Within r2SCAN with HSE06's shift, melt-quenched amorphous As37Ge23Te40 (remark: a learned potential made the glass) is found to have a n (λ = 1550 nm) of 4.252. Ti6RhAu (space group Pm-3) was studied in r2SCAN meta-GGA, where its modulus of the Ti atomic spin moment with SO coupling equals 0.40 μ_B and its total spin mag. moment incl. SO coupling equals 1.08 μB per formula unit. monoclinic Cs2V2O5 (space group C2/m) was studied in r2SCAN+U, where its energy above the convex hull equals 44 meV/atom and its density equals 4.72 g/cm^3. Within r2SCAN meta-GGA, triclinic BaHg2TcF8 (space group P-1) is found to have an energy above the convex hull of 87 meV/atom, a cohesive energy per atom of 3.87 eV per atom, a density of 5.68 g/cm^3 and a formation energy per atom including spin-orbit coupling of -2.509 eV per atom. An isolated sheet of monoclinic TaWS3Se (space group Cm) (3 ML) was studied in rVV10, where its energy of cleavage equals 0.50 J/m². Within r2SCAN meta-GGA, rhombohedral MgZrO3 (space group R-3) is found to have a volume of 11.6 Å³ per atom. Within r2SCAN+rVV10, Sn(110)/Cu6Sn5(001) is found to have a work of separation (WoS) of 1.48 J/m², a minimum distance across the interface d_min of 2.57 Å and a Φ(Sn) − Φ(Cu6Sn5) of 0.0783 eV. Chlorine at the oxygen position (Cl_O) in trigonal Ti2SnO6 (space group P-31m) (in the growth regime where the defect forms most readily) was studied in r2SCAN with HSE06 band edges (remark: further charges may be stable), where its formation energy (charge 0, Fermi level at VBM) equals 2.86 eV. Within HSE06 hybrid DFT, the carbon-carbon pair (C_Ga–C_Ga) in wurtzite GaN (space group P6_3mc) is found to have an E_bind (E_F at the VBM, isolated defects minus complex) of 0.80 eV, an E_bind (E_F at midgap, isolated defects minus complex) of 0.90 eV, an E_bind (E_F at the CBM, isolated defects minus complex) of 2.66 eV and an E_bind (neutral defects, isolated defects minus complex) of 2.17 eV. Within r2SCAN meta-GGA, EuZn (space group Pm-3m) (remark: metallic, and in good metals electrons carry most of the heat) is found to have an electronic contribution to the thermal conductivity (WF law, PBEsol, 300 K) of 32 W/(m K), a B/G ratio of 1.40, a longitudinal speed of sound of 3.22 km/s, a S-wave velocity V_S of 1.95 km/s, a mean sound speed of 2.15 km/s, a Debye temp. of 217 K and a theoretical minimum κ_L of 0.45 W/(m K). Within r2SCAN meta-GGA, the 193Ir Mössbauer effect in orthorhombic Ti4Ir3Cu (space group Fmmm) is found to have a ⟨δ⟩ relative to Ir metal of 1.70 mm/s. orthorhombic Hg4TeS3 (space group Pmn2_1) was studied in HSE06+D3, where its magnetic moment per atom equals 0.00 μ_B/atom.